DFT results

tetragonal La3ZnGa2 (P4/mmm, tetragonal) was studied in DFT-r2SCAN, where its plasma frequency ωp equals 3.27 eV, its rms band velocity at the Fermi level equals 3.90 ×10⁵ m/s, its ρλ equals 21.8 ×10⁻¹⁶ Ω m², its smallest intraband plasma frequency equals 3.23 eV, its ωp,max equals 3.36 eV and its ρλ product along the best axis equals 18.8 ×10⁻¹⁶ Ω m².
monoclinic Ba5P5I3 (C2/m, monoclinic) was studied in r²SCAN+rVV10, where its plasma frequency ωp equals 1.27 eV, its rms band velocity at the Fermi level equals 3.94 ×10⁵ m/s, its ρλ equals 123 ×10⁻¹⁶ Ω m², its smallest intraband plasma frequency equals 0.06 eV, its ωp,max equals 2.08 eV and its ρλ product along the best axis equals 45.4 ×10⁻¹⁶ Ω m².
rhombohedral CaNpP2 (R-3m, rhombohedral) was studied in DFT-r2SCAN, where its plasma frequency ωp equals 2.20 eV, its rms band velocity at the Fermi level equals 3.98 ×10⁵ m/s, its ρλ equals 40.6 ×10⁻¹⁶ Ω m², its smallest intraband plasma frequency equals 0.17 eV, its ωp,max equals 2.70 eV and its ρλ product along the best axis equals 27.1 ×10⁻¹⁶ Ω m².
orthorhombic Sc2Ga3 (Cmcm, orthorhombic) was studied in DFT-r2SCAN, where its plasma frequency ωp equals 3.99 eV, its rms band velocity at the Fermi level equals 4.99 ×10⁵ m/s, its ρλ equals 16.4 ×10⁻¹⁶ Ω m², its smallest intraband plasma frequency equals 2.70 eV, its ωp,max equals 5.23 eV and its ρλ product along the best axis equals 10.3 ×10⁻¹⁶ Ω m².
monoclinic La4PdGa (C2/c, monoclinic) was studied in DFT-r2SCAN, where its plasma frequency ωp equals 2.25 eV, its rms band velocity at the Fermi level equals 2.56 ×10⁵ m/s, its ρλ equals 26.9 ×10⁻¹⁶ Ω m², its smallest intraband plasma frequency equals 2.15 eV, its ωp,max equals 2.42 eV and its ρλ product along the best axis equals 22.8 ×10⁻¹⁶ Ω m².
Within DFT-r2SCAN, Ca3MgZn8 (R3m) is found to have a plasma frequency ωp of 5.10 eV, an rms band velocity at the Fermi level of 6.88 ×10⁵ m/s, a ρλ of 14.0 ×10⁻¹⁶ Ω m², a smallest intraband plasma frequency of 5.04 eV, an ωp,max of 5.21 eV and a ρλ product along the best axis of 14.0 ×10⁻¹⁶ Ω m².
Within DFT-r2SCAN, tetragonal BaAl2Sn2 (P4/nmm, tetragonal) is found to have a plasma frequency ωp of 5.37 eV, an rms band velocity at the Fermi level of 9.33 ×10⁵ m/s, a ρλ of 17.8 ×10⁻¹⁶ Ω m², a smallest intraband plasma frequency of 1.53 eV, an ωp,max of 6.49 eV and a ρλ product along the best axis of 12.5 ×10⁻¹⁶ Ω m².
RuRh4In5 (P4/mmm) was studied in DFT-r2SCAN, where its plasma frequency ωp equals 4.07 eV, its rms band velocity at the Fermi level equals 6.01 ×10⁵ m/s, its ρλ equals 21.3 ×10⁻¹⁶ Ω m², its smallest intraband plasma frequency equals 3.80 eV, its ωp,max equals 4.20 eV and its ρλ product along the best axis equals 19.4 ×10⁻¹⁶ Ω m².